Ba2Mg(BO3)2 in No. 166, p-type transport | HSE06+SOC | Seebeck coefficient at 600 K (doping 1e+18 per cm³) 667 μV/K | Seebeck coefficient at 600 K (doping 1e+19 per cm³) 469 μV/K | Seebeck coefficient at 600 K (doping 1e+20 per cm³) 275 μV/K | Seebeck coefficient at 600 K (doping 1e+21 per cm³) 113 μV/K